Computed values

LiFe(SO4)(OH) [P21/c]; r2SCAN+U; Neel temperature 44 K; mean field temperature 102 K; Curie Weiss temperature -79 K; magnon bandwidth 15 meV; fastest magnon speed 5.2 km/s
PtCoMnV [Pmmm]; r2SCAN meta-GGA; magnetic moment 0.70 μB per atom
TeSe5 [C2]; GW (G₀W₀@r2SCAN); calculated least direct gap 1.50 eV; quasiparticle weight at valence top 0.74; quasiparticle weight at conduction bottom 0.75; calculated band gap with spin-orbit coupling 1.33 eV; calculated least direct gap with spin-orbit coupling 1.38 eV
Ag4Y4Se3STe4 [Pm], [001]–[010] shear strain: +5.4%; MN12-SX; calculated band gap 2.19 eV
α-MoHg2O4; r2SCAN+rVV10; rms displacement at 298 K (Hg, a) 0.125 Å; rms displacement at 298 K (Hg, b) 0.136 Å; rms displacement at 298 K (Hg, c) 0.138 Å; rms displacement at 298 K (Mo, a) 0.105 Å; rms displacement at 298 K (Mo, b) 0.090 Å; rms displacement at 298 K (Mo, c) 0.096 Å
Pa2YNa3Te6 [C2/m]; r2SCAN+rVV10; formation energy -1.22 eV per atom
Ru3Ta [Pm-3m]; PBEsol with spin–orbit coupling; plasma energy 7.7 eV; root mean square Fermi speed 0.57 ×10⁶ m/s; coupling weighted logarithmic mean phonon energy 17 meV; coupling weighted root mean square phonon energy 19 meV; lambda times mean square phonon energy 250 meV²; phonon energy below which half of lambda lies 18 meV
Fe2ZrSi2 [I4/mmm]; r2SCAN meta-GGA; states at the Fermi level per eV per atom of its element (Zr 4d) 0.31; states at the Fermi level per eV per atom of its element (Fe 3d) 0.36; states at the Fermi level per eV per atom of its element (Si 3p) 0.086
RbCeCoO4 [P21/m]; r2SCAN+U; nearest neighbours (Co–O) 1.77 Å; nearest neighbours (Ce–O) 2.14 Å; nearest neighbours (Rb–O) 2.75 Å
CrFeRbS3 [P2_1/m]; r2SCAN meta-GGA; electrons per atom (filled shells, Rb 4p) 6.0; band centre from the Fermi level (filled shells, Rb 4p) -11.68 eV; electrons per atom (filled shells, Fe 3d) 6.4; band centre from the Fermi level (filled shells, Fe 3d) -3.47 eV; electrons per atom (filled shells, Cr 3d) 4.7; band centre from the Fermi level (filled shells, Cr 3d) -2.74 eV
In3ZnMg4 [P4/mmm]; r2SCAN meta-GGA; absorption of a small sphere in water (400 to 700 nm) 6.1 μm²/μm³; absorption of a small sphere in water (700 to 1350 nm) 2.4 μm²/μm³
a-Ge18Se72Sn10; r2SCAN meta-GGA (remark: a learned potential made the glass); static dielectric constant 10.024
Al8PtSc2 [P4/mmm]; r2SCAN meta-GGA (remark: metallic, and in good metals electrons carry most of the heat); bulk over shear modulus 1.46; longitudinal sound speed 6.69 km/s; transverse sound speed 4.01 km/s; mean sound speed 4.43 km/s; Debye temperature 511 K; minimum lattice thermal conductivity 1.2 W/(m K)
SnRh6La12 [Im-3]; r2SCAN meta-GGA; electrons outside the atoms per formula unit 0.47
SnSr2 [Pnma], V_Sn; r2SCAN with HSE06 band edges (remark: further charges may be stable); transition level above valence band (+2/+1) 0.31 eV; transition level below conduction band (+2/+1) 0.28 eV; transition level above valence band (+1/0) 0.53 eV; transition level below conduction band (+1/0) 0.06 eV
Zn10MgLa [Pmmm]; r2SCAN meta-GGA; electrons per atom (filled shells, La 5d) 3.3; band centre from the Fermi level (filled shells, La 5d) -2.04 eV; electrons per atom (filled shells, La 4f) 0.2; band centre from the Fermi level (filled shells, La 4f) -1.80 eV; electrons per atom (filled shells, Zn 3d) 10; band centre from the Fermi level (filled shells, Zn 3d) -7.77 eV
BaSrRh2In4 [Amm2]; r2SCAN meta-GGA; field gradient Vzz (Ba) 5.71 ×10²¹ V/m²; field gradient's asymmetry (Ba) 0.41; quadrupole coupling size (Ba) 32.6 MHz; highest NQR line (Ba) 16.8 MHz; field gradient Vzz (Sr) -5.98 ×10²¹ V/m²; field gradient's asymmetry (Sr) 0.96
NbZrO4 [C2/m]; r2SCAN meta-GGA; field gradient Vzz (Zr) 3.62 ×10²¹ V/m²; field gradient's asymmetry (Zr) 0.05; quadrupole coupling size (Zr) 15.4 MHz; highest NQR line (Zr) 4.62 MHz; field gradient Vzz (Nb) -9.91 ×10²¹ V/m²; field gradient's asymmetry (Nb) 0.78
infinite-layer NiNdO2; r2SCAN+U; field gradient Vzz (Ni) 1.62 ×10²¹ V/m²; field gradient's asymmetry (Ni) 0.00; quadrupole coupling size (Ni) 6.34 MHz; highest NQR line (Ni) 3.17 MHz; field gradient Vzz (O) 3.54 ×10²¹ V/m²; field gradient's asymmetry (O) 0.40
HfSe2 on MoTeSe; HSE06 with r2SCAN's spin-orbit shift; calculated lower sheet's gap 1.59 eV; calculated upper sheet's gap 1.13 eV
LaV2O9I [Pbcm], Ni_V, 4c site at fractional coordinates (0.47, 0.25, 0), chemical potentials from the compound's predicted decomposition products; r2SCAN with HSE06 band edges; formation energy with Fermi level at valence band top (charge -3) 9.19 eV
Al4Ga4TeSe7 [P3m1]; optPBE-vdW; volume 26.8 Å³ per atom
Rh2MoMg [P4/mmm]; GGA-PBEsol; volume 14.5 Å³ per atom
SbS2 [C2/m]; r2SCAN+rVV10; energy above hull 27 meV/atom; cohesive energy 3.22 eV/atom; density 4.42 g/cm³; formation energy with spin-orbit coupling -0.230 eV/atom
o-HfO2 [Pca2_1], Mg_Hf–Ta_Hf complex; HSE06 hybrid DFT (remark: some electrons of Mg_Hf–Ta_Hf(-7) may be the host's own; Mg_Hf–Ta_Hf(-7) may not be converged; some electrons of Ta_Hf(-5) may be the host's own; Ta_Hf(-5) may not be converged); binding energy (positive if they attract) (Fermi level at the conduction band's bottom) -1.38 eV
high-BaSi2O5; r2SCAN meta-GGA; energy above hull 0.0 meV/atom; cohesive energy 6.37 eV/atom; density 3.72 g/cm³; vs lab value: BaSi2O5 (phase not stated): density 3.7 g/cm³ (orthorhombic)
Hf2La2O7 pyrochlore; PBE+D3 (remark: the highest polar mode's); TO phonon at Γ 487 cm⁻¹
VCs2Br6 [Fm-3m], Pb_V, 1/4 substitution; HSE06 hybrid DFT (remark: doubtful); calculated widest gap near the Fermi level 1.430 eV; calculated gap between filled and empty levels 1.430 eV
SnK2Te2S [C2/m]; r2SCAN+rVV10; electrons per atom (filled shells, K 3p) 6.0; band centre from the valence band top (filled shells, K 3p) -13.88 eV; electrons per atom (filled shells, Sn 5s) 1.3; band centre from the valence band top (filled shells, Sn 5s) -8.08 eV; electrons per atom (filled shells, Sn 5p) 2.2; electrons per atom (filled shells, Te 5s) 1.8
Fe2La3 [C2/m]; r2SCAN meta-GGA; elastic constant (C44) 14.8 GPa; elastic constant (C55) 11.2 GPa; elastic constant (C66) 12.9 GPa; elastic constant (C15) 0.7 GPa; elastic constant (C25) 1.5 GPa; elastic constant (C35) -1.2 GPa
Cu2LiCs3Br8 [P-3m1]; r2SCAN+rVV10; calculated whole band gap of the insulating spin 4.50 eV
MnHgTeO6 [Pna2_1], (210) surface; r2SCAN meta-GGA; adsorption energy of H2O on a metal or metalloid ion -0.84 eV